Computed values

PBE predicts that orthorhombic FeNbC in Pmma has a magnetic moment per formula unit of 0.00 μB.
AM05+U predicts that ScLaBiFeO6 in R3 (remark: not the ground state) has a magnetic moment per formula unit of 5.0 μB.
r2SCAN+U+rVV10 gives tetragonal CrBa3O5 in I4/mcm a magnetic moment per formula unit of 0.00 μB.
rVV10 gives Cr3HfCN3 in P4/mmm (remark: another spin order may be lower) a magnetic moment per formula unit of 7.78 μB.
r2SCAN predicts that orthorhombic SrO2 in Immm has a magnetic moment per formula unit of 0.00 μB.
HSEsol gives rhombohedral Ag3K2RbP2 in R-3m a magnetic moment per formula unit of 0.00 μB.
PBEsol predicts that trigonal PbGaPt4Y2 in P-3m1 has a magnetic moment per formula unit of 0.00 μB.
r2SCAN predicts that tetragonal RuKAs in P4/nmm has a magnetic moment per formula unit of 0.00 μB.
r2SCAN+U gives orthorhombic Mn3Sr4O9 in Immm (remark: the magnetic order is undecided) a magnetic moment per formula unit of 0.00 μB.
r2SCAN+U predicts that trigonal CrLaTeO6 in P-31c has a magnetic moment per formula unit of 0.00 μB.
r2SCAN predicts that NaCl-type PuSb (remark: other calculations of this phase find no net moment) has a magnetic moment per formula unit of 5.01 μB.
r2SCAN gives Na6WSiS8 in I-4 a magnetic moment per formula unit of 0.00 μB.
HSE06 gives CoRu2Sb in Fm-3m (remark: another spin order may be lower) a magnetic moment per formula unit of 2.24 μB.
r2SCAN+D3 gives GdRh2 in Fd-3m a magnetic moment per formula unit of 7.03 μB.
r2SCAN+rVV10 gives triclinic WRuO5 in P-1 a magnetic moment per formula unit of 0.00 μB.
r2SCAN+rVV10 predicts that cubic NbAg3Se4 in P-43m has a magnetic moment per formula unit of 0.00 μB.